Computed values

Crystal, Symmetry, Functional, Calculated least direct gap [eV]
Rb3SbAs6, R3, HSE06, 1.98